First-principles data

According to r2SCAN meta-GGA, the (01-12) face of magnesium hafnate (MgHfO3) (space group R-3, #148) (remark: on (01−12), next to Hf and O) has a H2 dissociation barrier starting from the gas-phase molecule at the r2SCAN level of 0.217 eV, a dissociation barrier of adsorbed H2 (r2SCAN) of 0.43 eV, an ETS for H2 dissociation in r2SCAN of 0.22 eV and a final-state energy for H2 dissociation onto adjacent sites (r2SCAN) of -0.08 eV.